First-principles data

DFT (r2SCAN) predicts that orthorhombic Ga6CuPd5 (Cmmm) has an interband ε2 (3 eV) of 8.8 and an interband ε2 (5 eV) of 7.6.

DFT (r2SCAN) gives tetragonal AuPt2B2 (I4/mmm) an electrons per atom (filled shells, Pt 5d) of 8.7, a band centre from the Fermi level (filled shells, Pt 5d) of -4.78 eV, an electrons per atom (filled shells, Au 5d) of 9.7, a band centre from the Fermi level (filled shells, Au 5d) of -4.46 eV, an electrons per atom (filled shells, B 2p) of 2.3 and a band centre from the Fermi level (filled shells, B 2p) of -5.83 eV.

r2SCAN+U+rVV10 gives triclinic SnCo2NiO6 (P-1) (remark: the magnetic order is undecided) a magnetic moment of 0.05 μB/atom.

r2SCAN shifted to the HSE06 gap gives rhombohedral Cr3Al2CuSe8 (R3m) a refractive index at 589 nm (across c) of 3.66 and a refractive index at 589 nm (along c) of 4.42.

MACE-MPA-0 (machine-learned potential) gives rhombohedral Nb3HfO6 (R-3) a formation energy of -2.74 eV/atom.

a learned potential, on a structure that the potential relaxed and DFT didn't gives cubic Al15Si4 (I-43d) a volume by a learned potential, on a structure that it relaxed and DFT didn't of 16.01 Å³ per atom, a formation energy by a learned potential, on a structure that it relaxed and DFT didn't of 0.168 eV per atom and an energy above rivals by a learned potential, on a structure that it relaxed and DFT didn't of 168 meV per atom.

CAM-B3LYP gives hexagonal Fe2BP3O12 (P63/m) (geometry: r2SCAN+U) a calculated band gap of 7.30 eV.

r2SCAN shifted to the HSE06 gap gives monoclinic ZrPO4F (C2/c) a refractive index at 589 nm (at 57° from a) of 1.64, a refractive index at 589 nm (along b) of 1.72 and a refractive index at 589 nm (at 30° from c) of 1.74.